HfW<sub>2</sub>Se<sub>8</sub> in P-3m1, trigonal was studied in AK13, where its electron band mass equals 0.73 m_0.

Within r²SCAN+rVV10, Ag<sub>3</sub>AlSe<sub>3</sub> in P2<sub>1</sub>/c, monoclinic is found to have an electron band mass of 0.30 m_0.